First-principles data

PuSnBr5 (P21/m) by r2SCAN+rVV10 → electrons per atom (filled shells, Pu 6d) 1.9, electrons per atom (filled shells, Pu 5f) 5.3, band centre from the valence band top (filled shells, Pu 5f) -0.69 eV, electrons per atom (filled shells, Sn 5s) 2.0, band centre from the valence band top (filled shells, Sn 5s) -5.28 eV, electrons per atom (filled shells, Sn 5p) 1.4